At the r2SCAN+rVV10 level, Cs4RbNaBi2 intermetallic (P-6m2) shows a n(Bi 6p) per atom summed over filled states of 4.7 and a centroid of the occupied Bi 6p PDOS (E_VBM = 0) of -0.51 eV. At the PBEsol level, GaIn2AsSb2 (P3m1) (+0.75% biaxial strain in the (0001) plane) shows a lowest optical phonon frequency at Γ (imaginary shown as negative) of 24.20 cm-1. According to r2SCAN, BaIrAl intermetallic (Pnma) has a Vzz(Ba) of 3.46 ×10²¹ V/m², a Ba quadrupolar coupling magnitude of 19.8 MHz, a position of the highest-frequency peak in the barium NQR spectrum of 9.90 MHz, a Vzz(Al) of 3.41 ×10²¹ V/m² and a ηQ(Al) of 0.11. At the r2SCAN level, MgZrRhCu intermetallic (F-43m) shows an ωp of 5.18 eV, a Fermi velocity vF (rms) of 4.87 ×10⁵ m/s and a product of resistivity and mean free path of 9.14 ×10⁻¹⁶ Ω m². According to r2SCAN, ZrNbMn2B8 (P2/m) has a bulk modulus B0 of 237 GPa. According to r2SCAN, silver zinc fluoride (AgZnF4) (P2_1/c) has an electron effective mass mn* (density of states) of 21 m_0, a conduction-band effective DOS at 300 K of 2.4e+21 cm^-3, a ΔE to next CB (same spin) of 0.00 eV, a hole effective mass of 6.2 m_0, an effective hole mass for density of states calculations of 6.6 m_0 and a Nv at 300 K of 4.2e+20 cm^-3. At the HSE06 level, Cr on Si's site in amorphous Na2Si2O5 (mean over sites) (remark: this method missed its lab check; a learned potential made the glass; HSE06 spreads holes too much in silica; only 3 of 6 sites gave a value) shows a vertical CTL (0 → +1) vs. VBM of 0.28 eV and a vertical transition level (0 → +1), depth below the conduction band minimum of 5.00 eV. At the r2SCAN level, Eu3P3N7 (P2/c) shows a Nv at 300 K of 1.8e+21 cm^-3, a ΔE to next VB (same spin) of 0.00 eV and a separation of the valence-band edges of the two spin channels of 2.78 eV.